- B2NP [#122], pressurized to 1.5 GPa: GFN1-xTB (tight binding) theoretical minimum direct band gap 2.903 eV
- AuN2Te [#2]: r2SCAN+rVV10 shifted to the HSE06 gap theoretical absorption onset relative to the band gap 0.46 eV, energy at which direct absorption first reaches 10 per micrometre 1.94 eV, maximum theoretical PV efficiency for a 0.5-micrometer-thick absorber (direct absorption only) 17.2 %